| crystal | symmetry | case | theory | result | experimental value |
|---|---|---|---|---|---|
| Cu2InAlS4 | I-42m | -4.5% uniaxial strain along [001], other dimensions held | r²SCAN | lowest optical phonon frequency at Γ (imaginary shown as negative) 67.11 cm⁻¹ | - |
| Rb2PbI4 | C2/m | - | MACE-MPA-0 (machine-learned potential) | lowest optical phonon frequency at Γ (imaginary shown as negative) 31.68 cm⁻¹ | - |
| Ag3Ga | Pm-3m | - | LDA | lowest optical phonon frequency at Γ (imaginary shown as negative) 95.24 cm⁻¹ | - |
| Ti2TaW5 | C2/m | +3% biaxial strain parallel to (001) | GGA-PBEsol | lowest optical phonon frequency at Γ (imaginary shown as negative) 117.1 cm⁻¹ | - |
| GeBiTe3 | R-3 | lattice parameters set to SiBiTe3 values | HSE06+D3(BJ) | lowest optical phonon frequency at Γ (imaginary shown as negative) 31.29 cm⁻¹ | - |
| CsSiS3 | P-1 | -1.5% axial strain in the [100] direction | r²SCAN | lowest optical phonon frequency at Γ (imaginary shown as negative) 52.71 cm⁻¹; mean clamped-ion dielectric constant 4.241; static refractive index n(0) averaged over directions 2.059 | - |
| MgScPtRh | F-43m | - | optPBE-vdW | lowest optical phonon frequency at Γ (imaginary shown as negative) 126.4 cm⁻¹ | - |
| lithium thioindate | R-3m | - | MACE-MPA-0 (machine-learned potential) | lowest optical phonon frequency at Γ (imaginary shown as negative) 138.3 cm⁻¹ | - |
| HfZr3Ag2 | P4mm | - | PET-OMAD-S (machine-learned potential) | lowest optical phonon frequency at Γ (imaginary shown as negative) 65.97 cm⁻¹ | - |
| Ag2CuAl | P4mm | - | GGA-PBEsol | lowest optical phonon frequency at Γ (imaginary shown as negative) 106.2 cm⁻¹; phonon-limited in-plane resistivity ρab at 300 K 5.292 μΩ·cm; phonon-induced electrical resistivity in the c direction at 300 K 6.100 μΩ·cm; electron-phonon mass enhancement parameter λ 0.273; average distance an electron travels between collisions at 300 K 17.97 nm | - |
| cadmium metasilicate | Ibam | lattice parameters set to ZnSiO3 values | r²SCAN | lowest optical phonon frequency at Γ (imaginary shown as negative) -54.55 cm⁻¹; mean clamped-ion dielectric constant 2.959; static refractive index n(0) averaged over directions 1.720 | unstrained CdSiO3 (orthorhombic): refractive index 1.739 (at 589 nm, single value) |
| LuCoSi | P4/nmm | - | HISS | lowest optical phonon frequency at Γ (imaginary shown as negative) 107.6 cm⁻¹ | - |
| SrThBr6 | R-3 | - | r²SCAN | lowest optical phonon frequency at Γ (imaginary shown as negative) 36.88 cm⁻¹ | - |
| ZnAl2Se4 | I-42m | -2% biaxial strain in the (110) plane | HISS | lowest optical phonon frequency at Γ (imaginary shown as negative) 94.38 cm⁻¹ | - |
| Nb2MnVPt4 | Cmmm | - | SevenNet-l3i5 (machine-learned potential) | lowest optical phonon frequency at Γ (imaginary shown as negative) 45.71 cm⁻¹ | - |
| FeB-type titanium monosilicide | Pnma | shear strain of +1.12% between the [100] and [010] directions | CHGNet 0.3.0 (machine-learned potential) | lowest optical phonon frequency at Γ (imaginary shown as negative) 121.2 cm⁻¹ | - |
| LaPdZnGe2 | I-4m2 | +2% biaxial strain in the (110) plane, other dimensions held | HSE | lowest optical phonon frequency at Γ (imaginary shown as negative) 40.65 cm⁻¹ | - |
| strontium titanate | R3c | - | r²SCAN | lowest optical phonon frequency at Γ (imaginary shown as negative) 23.85 cm⁻¹; mean clamped-ion dielectric constant 5.489; static refractive index n(0) averaged over directions 2.343; refractive index difference ne − no -0.030 | SrTiO3 (cubic, Pm-3m): refractive index 2.41 (mean index); SrTiO3 (perovskite, Pm-3m): electronic permittivity 5.2; SrTiO3 (phase not stated): size of the birefringence 0.001 (single crystal, 99% 18O-substituted, ferroelectric, approximate low-temperature maximum, zero field, rotating analyzer) |
| LaSc4 | I4/mmm | -1.2% axial strain in the [001] direction | GGA-PBEsol | lowest optical phonon frequency at Γ (imaginary shown as negative) 60.27 cm⁻¹ | - |
| Ge3SnSeTe3 | P4/mmm | - | GGA-PBEsol | lowest optical phonon frequency at Γ (imaginary shown as negative) -101.7 cm⁻¹ | - |
| B3AlSb4 | Pm | - | PET-OMat-S+D3(BJ) (machine-learned potential) | lowest optical phonon frequency at Γ (imaginary shown as negative) 44.70 cm⁻¹ | - |
| LiZrCu4 | F-43m | +3% shear strain between [110] and [001] | r²SCAN | lowest optical phonon frequency at Γ (imaginary shown as negative) 114.8 cm⁻¹ | - |
| AlGaTe3 | Cc | -1% biaxial strain parallel to (100) | HSE12s | lowest optical phonon frequency at Γ (imaginary shown as negative) 38.49 cm⁻¹ | - |
| indium tantalate | Cmmm | shear strain of +4.5% between the [010] and [100] directions | r²SCAN | lowest optical phonon frequency at Γ (imaginary shown as negative) 11.65 cm⁻¹; mean clamped-ion dielectric constant 4.592; static refractive index n(0) averaged over directions 2.143 | - |